DFT results

DFT-r2SCAN run on La2NiRh (space group Amm2) finished: unit cell volume = 186.3 Å³, number of formula units Z = 2, volume per atom = 23.29 Å³
DFT-r2SCAN run on KNi2Te2 (space group I4/mmm) finished: unit cell volume = 240.3 Å³, number of formula units Z = 2, volume per atom = 24.03 Å³
DFT-HSE06 run on Al7In5O18 (space group P-31m) finished: unit cell volume = 314.1 Å³, number of formula units Z = 1
DFT-r2SCAN run on Ac3N5O2Ta2 (space group I4/mmm) finished: unit cell volume = 360.2 Å³, number of atoms in the cell = 24
DFT-HSE06 run on Al5Gd3O12 (space group P-3m1) finished: unit cell volume = 227.0 Å³, number of atoms in the cell = 20
DFT-PBE run on PtCu3 (space group Pm-3m) finished: unit cell volume = 51.88 Å³, number of formula units Z = 1, volume per atom = 12.97 Å³
DFT-PBEsol run on ordered IrSi0.5Ge1.5 (space group Pm) finished: unit cell volume (6 atoms) = 99.20 Å³, volume per atom = 16.53 Å³
DFT-r2SCAN run on O10U2Y3 (space group C2/m) finished: unit cell volume = 377.1 Å³, number of atoms in the cell = 30
DFT-PBEsol run on Al2CLa2Mo2 (space group C2/m) finished: unit cell volume (Z = 2) = 280.6 Å³, volume per atom = 20.04 Å³
DFT-PBEsol run on HfS2Sb2Sr (space group P4mm) finished: unit cell volume = 141.5 Å³, number of formula units Z = 1
DFT-HSE06 run on AgAuNa6O2 (space group P-6m2) finished: unit cell volume (10 atoms) = 240.2 Å³
DFT-HSE06 run on Ba3CaCl4Si2Sr2 (space group C2) finished: unit cell volume = 809.1 Å³, number of formula units Z = 2
DFT-PBE run on LaLi (space group P-6m2) finished: unit cell volume = 60.70 Å³, number of formula units Z = 1
DFT-r2SCAN run on tetragonal MoSi2 finished: unit cell volume = 80.24 Å³, number of formula units Z = 2, volume per atom = 13.37 Å³
DFT-r2SCAN run on MoNi2Si2 (space group R-3m) finished: unit cell volume (hexagonal axes) = 183.9 Å³, number of formula units Z = 3, volume per atom = 12.26 Å³
DFT-r2SCAN run on CdF12K6 (space group R-3) finished: unit cell volume (hexagonal axes, 57 atoms) = 1096 Å³
DFT-r2SCAN run on Al2O6Sr3 (space group Cm) finished: unit cell volume = 371.8 Å³, number of atoms in the cell = 22
DFT-r2SCAN run on stannite Cu2GeSe4Zn finished: unit cell volume (16 atoms) = 348.6 Å³
DFT-r2SCAN run on LiPZr (space group P6_3/mmc) finished: unit cell volume = 89.10 Å³, number of formula units Z = 2, volume per atom = 14.85 Å³
MACE-MPA-0 (machine-learned potential) run on CrN2Nb (space group P3m1) finished: unit cell volume = 45.66 Å³, number of atoms in the cell = 4
CHGNet 0.3.0 (machine-learned potential) run on cubic LaAlO3 (space group Pm-3m) finished: unit cell volume (Z = 1) = 55.39 Å³, volume per atom = 11.08 Å³
rVV10 run on BrHg2I (space group P4_2cm) finished: unit cell volume = 270.3 Å³, number of formula units Z = 2
DFT-PBEsol run on B2CoO6Pb (space group R-3) (remark: doubtful: the run may have ended in a false, metastable or unconverged electronic or spin state) finished: unit cell volume (hexagonal axes) = 306.2 Å³, number of formula units Z = 3, volume per atom = 10.21 Å³
DFT-r2SCAN run on MgTe (space group Pmmn) finished: unit cell volume (Z = 6) = 431.4 Å³